Computed values

Crystal & Space group & Functional & Electron mass (along a) [m_e] & Electron mass (along b) [m_e] & Electron mass (along c) [m_e] \\
\hline
Li2KBO3 & Pnma & r²SCAN & 0.52 & 0.60 & 0.65 \\